Simulation summary

monoclinic intermetallic Au4Sn (C2/m) by r2SCAN → unit cell volume (Z = 2) 186.9 Å³
B2 MoW by r2SCAN → volume of the unit cell (2 atoms) 31.52 Å³, volume per atom 15.76 Å³
tetragonal Sr3HfMn2O9 (strontium hafnium manganese oxide) (P4mm) by PET-OMat-S (machine-learned potential) → unit cell volume (Z = 1) 189.7 Å³
cubic CuS (copper sulfide) (Fm-3m) by HSE06 → unit cell volume 115.3 Å³, number of formula units Z 4
AgSbO2 (C2/c) by vdW-DF2 → conventional cell volume 314.4 Å³, number of formula units Z 4, volume per atom 19.65 Å³
Sr2TiSnO6 (I4/m) by MACE-MPA-0 (machine-learned potential) → conventional cell volume (20 atoms) 258.4 Å³
trigonal intermetallic FeMo3Al2 (P3m1) by r2SCAN (remark: not the ground state) → cell volume (6 atoms) 88.14 Å³
ω-Ta by PBEsol → cell volume (3 atoms) 54.01 Å³